DFT results

| Crystal | Symmetry | Functional | Entropy of lattice vibrations at 50 K [J/(mol K)] | Entropy of lattice vibrations at 100 K [J/(mol K)] | Entropy of lattice vibrations at 200 K [J/(mol K)] | Entropy of lattice vibrations at 298 K [J/(mol K)] | Entropy of lattice vibrations at 600 K [J/(mol K)] | Entropy of lattice vibrations at 1000 K [J/(mol K)] |
|---|---|---|---|---|---|---|---|---|
| FrNiCoF6 | Imma, No. 74 | r²SCAN+U | 38.7 | 91.8 | 187.2 | 259.2 | 404.1 | 515.7 |